Calculated properties

Compound & Symmetry & Theory & Remark & Result \\
\hline
NaBeP & P4/nmm, no. 129 & r2SCAN+D4 & - & conventional cell volume 93.36 Å³; number of formula units Z 2 \\
NaMo2O4F5 & Ama2 & HSE06+D3 & - & unit cell volume 681.1 Å³; number of atoms in the cell 48 \\
L12 TiPt3 & - & DFT-PBEsol & - & unit cell volume (4 atoms) 59.30 Å³; volume per atom 14.82 Å³ \\
SrSi2O2N2 & P2_1, no. 4 & DFT-PBE & - & unit cell volume 187.0 Å³; number of atoms in the cell 14; volume per atom 13.36 Å³ \\
Ti2InN & P6_3/mmc, no. 194 & PET-OMAD-S (machine-learned potential) & - & cell volume V (8 atoms) 112.1 Å³ \\
CaCd11Zn11BeO24 & P1, no. 1 & B3LYP & - & unit-cell volume (Z = 1) 687.4 Å³; volume per atom 14.32 Å³ \\
SrAg2GeSe4 & I222, no. 23 & DFT-HSE06 & - & cell volume 416.6 Å³; number of atoms in the cell 16; volume per atom 26.04 Å³ \\
YZn3P3 & R3m, no. 160 & r2SCAN+rVV10 & - & unit-cell volume (hexagonal axes) 400.1 Å³; number of atoms in the cell 21 \\
NiV2Te4 & C2/m & DFT-r2SCAN & - & cell volume (14 atoms) 325.1 Å³ \\
MgCd3S2Se2 & R3m, no. 160 & CAM-B3LYP+SOC & - & unit cell volume (hexagonal axes) 637.0 Å³; number of formula units Z 3 \\
Ge2ZrTiO6 & I4mm & WC & - & conventional cell volume 263.4 Å³; number of atoms in the cell 20; volume per atom 13.17 Å³ \\
Pd5Pb7 & I4mm, no. 107 & DFT-PBEsol & - & volume of the unit cell 542.9 Å³; number of formula units Z 2 \\
ZnCdSe2 & P-4m2, no. 115 & Stillinger-Weber (force field) & - & unit cell volume (4 atoms) 100.4 Å³ \\
HfW2B3 & Pnma, no. 62 & DFT-r2SCAN & - & volume of the conventional unit cell (Z = 4) 263.8 Å³; volume per atom 10.99 Å³ \\
CaLaMnNbO6 & Pc, no. 7 & r2SCAN+U & - & conventional cell volume (Z = 2) 256.4 Å³ \\
K2MgCdAs2 & Ibam, no. 72 & HSEsol & - & cell volume V (24 atoms) 634.8 Å³ \\
Rb2AuRhCl6 & Fm-3m & DFT-r2SCAN & - & cell volume (40 atoms) 1010 Å³ \\
Zr4ZnIn & C2/m, no. 12 & DFT-PBEsol & - & conventional cell volume (12 atoms) 247.3 Å³; volume per atom 20.60 Å³ \\
Zn2SbNi3O8 & R-3m, no. 166 & PET-OMat-S (machine-learned potential) & not the ground state & cell volume V (hexagonal axes, Z = 3) 467.2 Å³; volume per atom 11.12 Å³ \\
Ni2B & I4/mcm & r2SCAN+rVV10 & - & volume of the conventional unit cell 101.6 Å³; number of atoms in the cell 12; volume per atom 8.470 Å³ \\
ZnGaAl & R-3m, no. 166 & DFT-PBEsol & - & cell volume (hexagonal axes, 18 atoms) 317.6 Å³ \\
CdGa4Bi4Te & R3m, no. 160 & HISS+SOC & - & cell volume V (hexagonal axes, 30 atoms) 968.0 Å³ \\
C7H18N2O6 & P2_1, no. 4 & r2SCAN+rVV10 & - & cell volume (66 atoms) 539.9 Å³ \\
Ag2ZnSiSe2Te2 & C2 & DFT-r2SCAN & - & unit cell volume (Z = 2) 429.8 Å³; volume per atom 26.86 Å³ \\
3C-Ag & - & revPBE & - & unit cell volume (4 atoms) 73.69 Å³ \\
hexagonal La2O2S & P-3m1 & MS2 & - & volume of the unit cell (5 atoms) 97.65 Å³; volume per atom 19.53 Å³ \\
Ga2S3 & R-3c, no. 167 & DFT-PBEsol & - & cell volume (hexagonal axes) 544.9 Å³; number of atoms in the cell 30; volume per atom 18.16 Å³ \\
TiAuAl & F-43m, no. 216 & PBEsol0 & - & unit cell volume 216.1 Å³; number of atoms in the cell 12; volume per atom 18.01 Å³ \\
Ti3Zr3C4 & P3m1, no. 156 & MACE-MPA-0 (machine-learned potential) & - & cell volume (10 atoms) 143.3 Å³ \\
Na2SrSiS4 & P-42c, no. 112 & DFT-PBEsol & - & cell volume V (16 atoms) 406.5 Å³ \\
Sr3Al & P4/mmm, no. 123 & TM & - & cell volume V 163.9 Å³; number of formula units Z 1 \\
LiAg2Ge & Fm-3m, no. 225 & PET-MAD-S 1.6 (machine-learned potential) & - & volume of the unit cell 258.0 Å³; number of formula units Z 4 \\